Crystal	Symmetry	System	Theory	Remark	Result
YRh2Si2	I4/mmm	-	DFT (r2SCAN)	-	spin polarisation of the current, negative for the minority spin 0.00 %; lowest plasma frequency of any direction 3.76 eV; highest plasma frequency of any direction 5.31 eV; resistivity times mean free path 15.3 10⁻¹⁶ Ω m²; resistivity times mean free path, along the best axis 10.9 10⁻¹⁶ Ω m²; resistivity times mean free path, along the worst axis 19.2 10⁻¹⁶ Ω m²
hexagonal SnIrU	P-62m	-	PBEsol+SOC	-	magnetic moment 0.6 μB per atom
tetragonal ZnCu4Pt5	P4/mmm	-	DFT (r2SCAN)	-	resistivity times mean free path along worst axis 12.9 ×10⁻¹⁶ Ω m²
SnMoS2Se2	Pm	at 2 GPa	BEEF-vdW	-	volume 23 Å³ per atom
trigonal NpYLaO6	P-31c	-	r2SCAN shifted to the HSE06 gap	-	refractive index at long wavelengths 2.00; electronic permittivity 4.00; refractive index at 589 nm 2.05; birefringence at long wavelengths 0.123; birefringence at 589 nm 0.132; Abbe number 30
tetragonal CoCu2Se3	I4/mmm	-	r2SCAN+rVV10	-	magnetic moment 0.3 μB per atom
NiPd6Cu5	Cmmm	-	DFT (r2SCAN)	-	magnetic moment 0.1 μB per atom
monoclinic scandium orthotantalate	P2_1/c	temperature: 300 K	DFT (r2SCAN)	-	lattice thermal conductivity within one 100 nm grain (a) 5.2 W/(m K); lattice thermal conductivity within one 100 nm grain (b) 6.2 W/(m K); lattice thermal conductivity within one 100 nm grain (c) 8.3 W/(m K)
monoclinic InAgAu4	C2/m	-	DFT-PBEsol	without LO-TO splitting	highest zone-center phonon 160 cm⁻¹
SiO2(amorphous)/HfO2(largely crystalline) with a layer of 50% Sn–50% Sr mixed oxide	-	-	DFT (r2SCAN)	a learned potential made the glass	threshold shift -0.624 V; added thickness 2.588 Å; energy per cation from its crystalline oxide -0.274 eV
SrAuSb	I41md	-	r2SCAN+rVV10	-	magnetic moment 0.0 μB per atom
Ti2W2Rh	I4/mmm	-	DFT (r2SCAN)	-	plasma frequency 3.88 eV; rms Fermi velocity 4.91 ×10⁵ m/s; resistivity times mean free path 17.9 ×10⁻¹⁶ Ω m²; lowest plasma frequency 2.34 eV; highest plasma frequency 4.45 eV; resistivity times mean free path along best axis 13.3 ×10⁻¹⁶ Ω m²
orthorhombic BeZn2O3 (100) surface	Imm2	outermost layer BeZn2O3, subsurface BeZn2O3, from the bulk band edges	hybrid DFT (HSE06)	-	surface electron affinity 3.3 eV
orthorhombic Pd3Ge	Cmcm	-	DFT (r2SCAN)	-	shear modulus 39.9 GPa; Young's modulus 111 GPa; Poisson ratio 0.39; density 10.9 g/cm³; hydrostatic bulk modulus 157 GPa; universal anisotropy index 1.8
Cu2NiTi3(PO4)6	P1	-	r2SCAN+U	-	electrons per atom (filled shells, P 3p) 1.0; band centre from the valence band top (filled shells, P 3p) -5.59 eV; electrons per atom (filled shells, O 2p) 5.0; band centre from the valence band top (filled shells, O 2p) -3.39 eV
Ta2Te3Se	P-6m2	-	r2SCAN+rVV10	-	magnetisation 0.11 T; spin polarisation at Fermi level -21 %
tetragonal AlCr7	I4/mmm	-	SevenNet-0 (machine-learned potential)	-	bulk modulus 170 GPa
hexagonal Rh6CaAs4	P-6m2	-	DFT (r2SCAN)	-	density 9.31 g/cm³; energy above competing phases 0 meV/atom; cohesive energy 4.91 eV/atom; states at Fermi level 0.47 per eV per atom
BiSb3SeTe5	-	two-dimensional structure, uniaxially strained in-plane by +4%, normal to a shortest lattice vector, remaining dimensions unchanged	HSE06@PBE	doubtful	ionization energy 5.3 eV
trigonal Mo2RhAgO8	P-3m1	-	DFT (r2SCAN)	-	electron effective mass 2.90 electron masses
triclinic PdTlH2F8	P-1	-	r2SCAN+rVV10	-	electron mass within layers 0.94 m_e; electron density of states mass 1.0 m_e; effective density of conduction states at 300 K 2.6e+19 per cm³; distance to the next conduction band of its spin 0.21 eV; hole mass 9.4 m_e; hole mass within layers 7.9 m_e
CuZnIrO4	Imma	-	DFT (r2SCAN)	-	magnetic moment 0.0 μB per atom
C5H8LiNO4	P1	-	r2SCAN+rVV10 and r2SCAN	-	largest longitudinal e 0.47 C/m²; largest longitudinal d 8.3 pC/N; largest shear d 15.1 pC/N; size of hydrostatic d 3.1 pC/N; largest longitudinal g 197 mV m/N; largest thickness coupling k2 6.7 %
tetragonal ZnCu4Pd4	I4/mmm	-	DFT (r2SCAN)	-	unscreened plasma energy of free electrons 6.47 eV; least unscreened plasma energy over polarisations 6.28 eV; plasmonic quality −ε1/ε2 at 633 nm 0.57; sunlight absorbed by an opaque piece 33 %; daylight through a 10 nm film 30 %; width of hyperbolic range 0.00 eV
orthorhombic CuHoBaS3	Cmcm	-	hybrid DFT (HSE06)	-	density 5.56 g/cm³; energy above competing phases -67 meV/atom
monoclinic Ti4Hf2C3S3	C2/c	-	DFT (r2SCAN)	-	electrons per atom (filled shells, Hf 5d) 3.0; electrons per atom (filled shells, Ti 3d) 2.8; band centre from the Fermi level (filled shells, Ti 3d) -3.09 eV; electrons per atom (filled shells, C 2p) 3.4; band centre from the Fermi level (filled shells, C 2p) -3.75 eV; electrons per atom (filled shells, S 3p) 4.6
orthorhombic TiInCuS4 (110) surface	Imma	outermost layer Cu, subsurface InTiS4 and, on the other side, outermost layer InTiS4, subsurface Cu	DFT (r2SCAN)	-	mean surface energy 0.45 J/m²; mean tensile surface stress averaged over directions 0.7 N/m
MoNi9In2	P4/mmm	-	DFT (r2SCAN)	-	states at the Fermi level 0.34 per eV per atom
arsenic replacing germanium or silicon at the interface of NiSi0.5Ge0.5(010) on Si0.5Ge0.5(001)	-	sheet concentration of 1.62×10¹⁴ atoms/cm²	DFT (r2SCAN)	a nearly equal site gives another shift; an idealized interface; this method failed its lab check	shift of the electron barrier (doped less clean) -0.14 eV
tetragonal TcRb2CsO4	I-42m	-	hybrid DFT (HSE06)	doubtful: the cells may be in different spin or electronic states, so their differences needn't come from the stated change	computed band gap 2.0 eV
TiCr2Ga	Fm-3m	-	DFT-PBEsol	-	density 6.86 g/cm³; energy above competing phases 260 meV/atom; states at Fermi level 1.82 per eV per atom
cubic V6SiP	Pm-3	-	DFT (r2SCAN)	-	interband ε2 (0.5 eV) 72; interband ε2 (0.75 eV) 51; interband ε2 (1 eV) 45; interband ε2 (1.25 eV) 54; interband ε2 (1.5 eV) 35; interband ε2 (2 eV) 33